Task: estimate the rSCAN result for PtAg₅ in P4/mmm, tetragonal.
Answer: calculated band gap 0.00 eV

Task: estimate the HSE06 hybrid DFT result for GeTe in P2₁3, cubic.
Answer: calculated band gap 1.09 eV
In experiments on GeTe (amorphous), the optical gap is 0.7 eV (298 K, Tauc gap).

Q: What does DFT (PBEsol) give for MgGaAlSe3Te in P1?
A: The calculated band gap is 1.95 eV.

Task: estimate the HSEsol result for PdZnAs in F-43m, cubic.
Answer: calculated band gap 0.00 eV

Task: estimate the r2SCAN meta-GGA result for 6H-BaTcO3 in P63/mmc.
Answer: calculated band gap 1.54 eV

Task: estimate the HSE06 hybrid DFT result for Sr₂BiAlO₆ in Fm-3m, cubic.
Answer: calculated band gap 1.89 eV

Q: What does HSE06 hybrid DFT give for SrIrNiSb₂ (100) in P4/nmm, tetragonal (t_film = 6.8 Å)?
A: The calculated band gap is 0.00 eV.

Task: estimate the DD-r2SCANH result for PNO in I212121.
Answer: calculated band gap 8.43 eV

Q: What does r2SCAN meta-GGA give for Ti₃Ir₃Al₂ in R-3m, rhombohedral?
A: The calculated band gap is 0.00 eV.

Q: What does HSE06 hybrid DFT give for HfTi2ZrO8 in Imm2?
A: The calculated band gap is 3.96 eV.

Q: What does r2SCAN meta-GGA give for ScW2Ge in C2/m?
A: The calculated band gap is 0.00 eV.

Task: estimate the HSE06 hybrid DFT result for NbBO4 in I41/amd.
Answer: calculated band gap 4.28 eV

Q: What does r2SCAN meta-GGA give for BaAu₂SiSe₂Te₂ in C2, monoclinic (fixed BaAg₂SiSe₂Te₂ cell)?
A: The calculated band gap is 0.60 eV.

Q: What does G0W0 with spin-orbit coupling give for CdSe₂ in Pbca, orthorhombic?
A: The calculated band gap is 1.47 eV.

Task: estimate the HSE06 hybrid DFT result for Al₇P₄Sb₃ in R3m, rhombohedral (fixed Ga₇P₄Sb₃ cell).
Answer: calculated band gap 0.81 eV

Task: estimate the HSE06 hybrid DFT result for Sr₂ZrF₈ in I-42m, tetragonal.
Answer: calculated band gap 8.81 eV

Task: estimate the r2SCAN+D3(BJ) result for a 2D slab of HfZr₂S₃Se₃ in Cm, monoclinic (1-layer-thick film).
Answer: calculated band gap 1.09 eV

Task: estimate the r2SCAN meta-GGA result for LaFeGe in P4/nmm, tetragonal.
Answer: calculated band gap 0.00 eV

Task: estimate the HSE06 hybrid DFT result for Hf₂SiAs₃ in P-4m2, tetragonal.
Answer: calculated band gap 0.00 eV

Q: What does rev-vdW-DF2 give for the (100) surface of In3GaAl2N6 in C2 (5.0 Å film)?
A: The calculated band gap is 0.65 eV.

Task: estimate the HSE06 hybrid DFT result for ScTiO in P4/nmm, tetragonal.
Answer: calculated band gap 0.00 eV

Task: estimate the HSE06 hybrid DFT result for CsGaSe₂ in C2/c, monoclinic (at 1.5 gigapascals).
Answer: calculated band gap 3.55 eV

Q: What does HSE06 hybrid DFT give for Sr₂GaRhO₅ in Cmc2₁, orthorhombic?
A: The calculated band gap is 3.04 eV.

Task: estimate the HSE06 hybrid DFT result for Cu₃GaSe₄ in I-42m, tetragonal.
Answer: calculated band gap 0.00 eV